| compound | symmetry | functional | result |
|---|---|---|---|
| In6 Mo1 O12 | R-3 | DFT (r2SCAN) | electronic permittivity 5.19; lowest optical vibration at Γ 68 cm⁻¹; highest vibration at Γ, with the longitudinal shift 783 cm⁻¹ |
| ilmenite cadmium titanate | R-3 | hybrid DFT (HSE06) | electronic permittivity 4.73; lowest optical vibration at Γ 112 cm⁻¹; highest vibration at Γ, with the longitudinal shift 761 cm⁻¹ |
| In1 O8 Se2 V1 | Pm | hybrid DFT (HSE06) | electronic permittivity 3.79; refractive index 1.95; birefringence 0.364; reflectance below the gap 0.103; electronic polarisability 19.4 Å³ per formula unit |
| H5As3O10 (triarsenic acid) | P-1 | hybrid DFT (HSE06) | electronic permittivity 2.82; refractive index 1.68; birefringence 0.074; reflectance below the gap 0.064; electronic polarisability 16.1 Å³ per formula unit |
| Bi2 Br7 Cs1 | P-1 | r2SCAN and r2SCAN+rVV10 | electronic permittivity 4.32; ionic permittivity 7.10; refractive index 2.08; birefringence 0.075; reflectance below the gap 0.123; electronic polarisability 44.9 Å³ per formula unit |
| Ca2 Cu1 O8 P2 | P-1 | hybrid DFT (HSE06) | electronic permittivity 2.69; refractive index 1.64; birefringence 0.085; reflectance below the gap 0.059; electronic polarisability 14.5 Å³ per formula unit |
| rhombohedral perovskite lanthanum chromite | - | hybrid DFT (HSE06) | electronic permittivity 4.95; refractive index 2.23; birefringence 0.043; reflectance below the gap 0.144; electronic polarisability 7.98 Å³ per formula unit |
| melilite-type Ba2MnSi2O7 | - | hybrid DFT (HSE06) | electronic permittivity 2.84; refractive index 1.68; birefringence 0.006; reflectance below the gap 0.065; electronic polarisability 17.0 Å³ per formula unit |